{"formula": "Ho3Ni6Si2", "sg": "Im-3m, no. 229", "xc": "r²SCAN", "energy above hull [meV/atom]": 0.0, "states at Fermi level [per eV per atom]": 0.25, "unenhanced Sommerfeld coefficient [mJ/(mol K²)]": 6.6, "density [g/cm³]": 9.19}
{"formula": "Pt3GaB", "sg": "R32", "xc": "r²SCAN", "energy above hull [meV/atom]": 10, "cohesive energy [eV/atom]": 5.66, "states at Fermi level [per eV per atom]": 0.23, "unenhanced Sommerfeld coefficient [mJ/(mol K²)]": 2.70, "density [g/cm³]": 15.08, "formation energy with spin-orbit coupling [eV/atom]": -0.412}
{"formula": "CaMg4Ga2", "sg": "P42/mnm", "xc": "r²SCAN", "energy above hull [meV/atom]": 16, "cohesive energy [eV/atom]": 2.33, "states at Fermi level [per eV per atom]": 0.44, "unenhanced Sommerfeld coefficient [mJ/(mol K²)]": 7.28, "density [g/cm³]": 2.92}
{"formula": "Mg2NbRh4In", "sg": "P4/mmm, no. 123", "xc": "r²SCAN", "energy above hull [meV/atom]": 0.0, "cohesive energy [eV/atom]": 4.88, "states at Fermi level [per eV per atom]": 0.25, "unenhanced Sommerfeld coefficient [mJ/(mol K²)]": 4.72, "density [g/cm³]": 9.00}